| formula | space group | theory | remark | ΔHf [eV/atom] |
|---|---|---|---|---|
| ordered Zr0.5Ti0.5Al3 | #187 | optB86b-vdW | - | -0.4 |
| Ho1 Pt2 | #227 | BEEF-vdW, with its ensemble's spread | - | -1.1 |
| Cu4 La2 Si3 Zn1 | #115 | DFT (r2SCAN) | - | -0.5 |
| Cu4 Pd1 Sn1 | #5 | TM | doubtful: it includes the strain energy of another functional's geometry | -0.1 |
| Fe3TiN4 | I-42m | DFT (r2SCAN) | - | -0.5 |
| ordered Ta0.5Nb0.5W2 | #164 | DFT (r2SCAN) | - | -0.1 |
| Cu1 F6 Te1 | #2 | r²SCAN+U | - | -2.0 |
| Br1 I2 K1 Sr1 | #63 | r²SCAN+rVV10 | - | -2.0 |